Calculated properties

compound	symmetry	functional	cell volume V (Z = 4) [Å³]	volume per atom [Å³]
NpO(PO4)	Pnma	r2SCAN	413.3	14.76